Crystal & Space group & Method & Conventional cell volume [Å³] & Number of atoms in the cell \\
\hline
KMgBO$_3$ & P2$_1$3, cubic & HSE06 & 319.4 & 24 \\